DFT results

GGA-PBE run on GaInN2 in Cm, no. 8 finished: volume of the unit cell = 221.3 Å³, number of formula units Z = 4
HSE12s run on Al3TaTi2 in Pmmm, no. 47 finished: volume of the unit cell = 97.13 Å³, number of formula units Z = 1
HSEsol run on HfSi (hafnium monosilicide) in F-43m, no. 216 finished: cell volume V = 218.2 Å³, number of formula units Z = 4
GGA-PBEsol run on LiNaOS in P3m1, no. 156 finished: unit cell volume (Z = 2) = 131.3 Å³